Calculated properties

| Crystal | Symmetry | Theory | Result |
|---|---|---|---|
| orthorhombic yttrium copper tin telluride (YCuSnTe$_3$) | Cmcm, orthorhombic | r2SCAN+rVV10 | EFG V$_{zz}$ (Y) -2.43 ×10²¹ V/m²; asymmetry parameter η of the Y EFG tensor 0.05; EFG V$_{zz}$ (Cu) 0.64 ×10²¹ V/m²; asymmetry parameter η of the Cu EFG tensor 0.29; Cu quadrupolar coupling constant C$_Q$ (absolute value) 3.43 MHz; highest ν$_{NQR}$(Cu) 1.74 MHz |
| orthorhombic La-Mg-Ga compound LaMgGa | Pnma, orthorhombic | r²SCAN | EFG V$_{zz}$ (La) 10.4 ×10²¹ V/m²; asymmetry parameter η of the La EFG tensor 0.07; La quadrupolar coupling constant C$_Q$ (absolute value) 51.9 MHz; highest ν$_{NQR}$(La) 11.1 MHz; EFG V$_{zz}$ (Mg) -0.64 ×10²¹ V/m²; asymmetry parameter η of the Mg EFG tensor 0.75 |
| orthorhombic zinc cobalt oxide (Zn$_3$CoO$_4$) | Pmn2$_1$, orthorhombic | r2SCAN+U | EFG V$_{zz}$ (Co) -0.38 ×10²¹ V/m²; asymmetry parameter η of the Co EFG tensor 0.08; Co quadrupolar coupling constant C$_Q$ (absolute value) 3.87 MHz; highest ν$_{NQR}$(Co) 0.828 MHz |
| AcAuZn | P63/mmc | r²SCAN | EFG V$_{zz}$ (Ac) -2.12 ×10²¹ V/m²; asymmetry parameter η of the Ac EFG tensor 0.00; EFG V$_{zz}$ (Zn) 9.91 ×10²¹ V/m²; asymmetry parameter η of the Zn EFG tensor 0.00; Zn quadrupolar coupling constant C$_Q$ (absolute value) 29.2 MHz; highest ν$_{NQR}$(Zn) 8.77 MHz |
| monoclinic lithium bismuth cobalt oxide (Li$_4$BiCoO$_6$) | C2, monoclinic | r2SCAN+U | EFG V$_{zz}$ (Bi) 11.5 ×10²¹ V/m²; asymmetry parameter η of the Bi EFG tensor 0.43; Bi quadrupolar coupling constant C$_Q$ (absolute value) 118 MHz; highest ν$_{NQR}$(Bi) 19.3 MHz; EFG V$_{zz}$ (Co) -0.184 ×10²¹ V/m²; asymmetry parameter η of the Co EFG tensor 0.61 |
| orthorhombic strontium indium arsenide (Sr$_3$InAs$_3$) | Pnma, orthorhombic | r2SCAN+rVV10 | EFG V$_{zz}$ (In) -2.43 ×10²¹ V/m²; asymmetry parameter η of the In EFG tensor 0.87; In quadrupolar coupling constant C$_Q$ (absolute value) 45.3 MHz; highest ν$_{NQR}$(In) 7.07 MHz |
| monoclinic SnFr$_2$SeS$_2$ | C2/m, monoclinic | r2SCAN+rVV10 | EFG V$_{zz}$ (Sn) -14.1 ×10²¹ V/m²; asymmetry parameter η of the Sn EFG tensor 0.89; EFG V$_{zz}$ (Se) 39.4 ×10²¹ V/m²; asymmetry parameter η of the Se EFG tensor 0.06 |
| C8H22I6N2Pb | P21/c | r2SCAN+rVV10 | EFG V$_{zz}$ (N) 1.33 ×10²¹ V/m²; asymmetry parameter η of the N EFG tensor 0.30; N quadrupolar coupling constant C$_Q$ (absolute value) 0.657 MHz; highest ν$_{NQR}$(N) 0.543 MHz; EFG V$_{zz}$ (Pb) -9.45 ×10²¹ V/m²; asymmetry parameter η of the Pb EFG tensor 0.74 |
| MnFe2B4 | Immm | r²SCAN | EFG V$_{zz}$ (Mn) 1.97 ×10²¹ V/m²; asymmetry parameter η of the Mn EFG tensor 0.46; Mn quadrupolar coupling constant C$_Q$ (absolute value) 15.8 MHz; highest ν$_{NQR}$(Mn) 4.55 MHz; EFG V$_{zz}$ (Fe) -3.32 ×10²¹ V/m²; asymmetry parameter η of the Fe EFG tensor 0.46 |
| LaCo2GaN | Cmcm | r²SCAN | EFG V$_{zz}$ (La) -7.93 ×10²¹ V/m²; asymmetry parameter η of the La EFG tensor 0.18; La quadrupolar coupling constant C$_Q$ (absolute value) 39.5 MHz; highest ν$_{NQR}$(La) 8.43 MHz; EFG V$_{zz}$ (Co) 3.61 ×10²¹ V/m²; asymmetry parameter η of the Co EFG tensor 0.21 |
| triclinic C$_9$H$_{14}$O$_4$S | P$\bar{1}$, triclinic | r2SCAN+rVV10 | EFG V$_{zz}$ (S) 7.38 ×10²¹ V/m²; asymmetry parameter η of the S EFG tensor 0.15; S quadrupolar coupling constant C$_Q$ (absolute value) 12.4 MHz; highest ν$_{NQR}$(S) 6.22 MHz |
| Rb2Ca2USe6 | C2/m | r2SCAN+rVV10 | EFG V$_{zz}$ (Rb) -4.37 ×10²¹ V/m²; asymmetry parameter η of the Rb EFG tensor 0.29; Rb quadrupolar coupling constant C$_Q$ (absolute value) 14.1 MHz; highest ν$_{NQR}$(Rb) 7.15 MHz; EFG V$_{zz}$ (Ca) 0.66 ×10²¹ V/m²; asymmetry parameter η of the Ca EFG tensor 0.17 |
| tetragonal Hf-W-In compound Hf$_2$WIn | P4/mmm, tetragonal | r²SCAN | EFG V$_{zz}$ (Hf) 4.36 ×10²¹ V/m²; asymmetry parameter η of the Hf EFG tensor 0.00; Hf quadrupolar coupling constant C$_Q$ (absolute value) 355 MHz; highest ν$_{NQR}$(Hf) 76.2 MHz; EFG V$_{zz}$ (W) 26.7 ×10²¹ V/m²; asymmetry parameter η of the W EFG tensor 0.00 |
| tetragonal BaLi$_2$SiSe$_4$ | I$\bar{4}$2m, tetragonal | r2SCAN+rVV10 | EFG V$_{zz}$ (Li) 0.157 ×10²¹ V/m²; asymmetry parameter η of the Li EFG tensor 0.00; Li quadrupolar coupling constant C$_Q$ (absolute value) 0.152 MHz; highest ν$_{NQR}$(Li) 0.076 MHz; EFG V$_{zz}$ (Ba) -2.11 ×10²¹ V/m²; asymmetry parameter η of the Ba EFG tensor 0.00 |
| monoclinic NiGd$_4$O$_4$Se$_4$ | C2/m, monoclinic | r²SCAN | EFG V$_{zz}$ (Ni) -5.33 ×10²¹ V/m²; asymmetry parameter η of the Ni EFG tensor 0.06; Ni quadrupolar coupling constant C$_Q$ (absolute value) 20.9 MHz; highest ν$_{NQR}$(Ni) 10.4 MHz |
| monoclinic C$_{16}$H$_{14}$Br$_2$N$_2$ | P2$_1$/c, monoclinic | r2SCAN+rVV10 | EFG V$_{zz}$ (N) -9.34 ×10²¹ V/m²; asymmetry parameter η of the N EFG tensor 0.31; N quadrupolar coupling constant C$_Q$ (absolute value) 4.61 MHz; highest ν$_{NQR}$(N) 3.82 MHz; EFG V$_{zz}$ (Br) 72.8 ×10²¹ V/m²; asymmetry parameter η of the Br EFG tensor 0.11 |